W7Ta2 in P-3m1, trigonal | r2SCAN meta-GGA | density: 18.70 g/cm^3 | mean NN distance: 2.740 angstrom | lattice parameter a: 4.509 angstrom | unit-cell edge length c: 8.315 angstrom | ⟨dNN⟩ (Ta site, 14-fold coordination): 2.948 angstrom
MoW6V in P4/mmm, tetragonal | r2SCAN meta-GGA | unsigned quadrupole coupling constant (QCC) of Mo: 0.273 MHz | maximum molybdenum nuclear quadrupole resonance (NQR) frequency: 0.082 MHz